First-principles data

1. hexagonal hafnium monohydride (HfH) in P6<sub>3</sub>/mmc: r²SCAN unit cell volume 46.72 Å³, number of atoms in the cell 4, volume per atom 11.68 Å³
2. hexagonal ZnCsSb in P-6m2: LAK unit cell volume 114.9 Å³, number of formula units Z 1
3. monoclinic IrOs<sub>3</sub>CeB<sub>4</sub> in P2: GGA-PBE unit cell volume (18 atoms) 231.5 Å³
4. rhombohedral IrCo<sub>3</sub>GeSi<sub>3</sub> in R3: N12 unit cell volume (hexagonal axes, Z = 3) 280.2 Å³
5. tetragonal In2GaAlAs4 in I-4: rev-vdW-DF2 unit cell volume (16 atoms) 422.7 Å³
6. monoclinic Sc<sub>2</sub>LaF<sub>3</sub>At<sub>6</sub> in Cm: rVV10 unit cell volume 704.4 Å³, number of formula units Z 2, volume per atom 29.35 Å³
7. monoclinic PbTlAu<sub>4</sub>Sb<sub>2</sub> in Pm: GGA-PBEsol unit cell volume (8 atoms) 194.5 Å³, volume per atom 24.31 Å³
8. rhombohedral Al<sub>8</sub>Ti<sub>3</sub>Y in R3m: r2SCAN+SOC unit cell volume (hexagonal axes) 610.5 Å³, number of formula units Z 3
9. hexagonal GaRhLa in P-62m: GGA-PBEsol unit cell volume (Z = 3) 180.3 Å³
10. triclinic GaLiGeSeS<sub>3</sub> in P1: GGA-PBEsol unit cell volume 155.9 Å³, number of atoms in the cell 7
11. orthorhombic Rh<sub>5</sub>Ti in Cmmm: PET-OMAD-S (machine-learned potential) unit cell volume 163.7 Å³, number of formula units Z 2
12. orthorhombic Al<sub>3</sub>AsSb<sub>2</sub> in Imm2: LDA unit cell volume 314.8 Å³, number of atoms in the cell 12